Q: What does DFT-r2SCAN give for Ba2GaMg16 [#160]?
A: The total spin moment per formula unit is 0.00 μB.